DFT results

[r2SCAN] titanium niobium oxide in Cm, No. 8: volume of the conventional unit cell = 802.8 Å³, number of atoms in the cell = 60, volume per atom = 13.38 Å³
[r²SCAN+U] Ag2MnTeO6 in R3, No. 146: volume of the conventional unit cell (hexagonal axes) = 382.5 Å³, number of formula units Z = 3